DFT results

monoclinic rubidium tin telluride Rb2Sn3Te5 [C2/m]
functional: HSE06 hybrid DFT
mean electron effective mass: 0.25 m_e

cubic francium mercury fluoride Fr2HgF6 [Fm-3m]
functional: r2SCAN meta-GGA
mean electron effective mass: 9.40 m_e